Formula; Space group; Functional; Remark; Barrier to splitting adsorbed CH4 in r2SCAN [eV]; Barrier to splitting gaseous CH4 in r2SCAN [eV]; Transition-state energy for splitting CH4 in r2SCAN [eV]
ordered CdGeAs1.5P0.5(1 0 1) slab; C2; r²SCAN; on (101), C next to Ge, H to Ge and P; 1.72; 1.628; 1.63